Calculated properties

Crystal  Symmetry  Case  Theory  Remark  Result
triclinic CuZnP₂O₇  P1̄, no. 2  -  r²SCAN  -  splitting between the top valence band and the next same-spin band 0.08 eV
MgSiAsP  I212121  -  HSE06 + SOC  -  intrinsic electron or hole concentration at 900 K 3.8e+14 cm^-3
rhombohedral Pb₄CdSTe₄  R3m, no. 160  applied [112̄0]–[11̄00] shear of +3.6%  r²SCAN  without LO-TO splitting  highest optical phonon frequency at Γ 194 cm⁻¹
amorphous Ge32As23Se45  -  -  r2SCAN+D3  a learned potential made the glass  E_form -0.074 eV per atom